First-principles data

CsSbO2 in C2/c was studied in AFQMC on the volume (against r2SCAN), where its correction by AFQMC to the volume equals -4.1 %.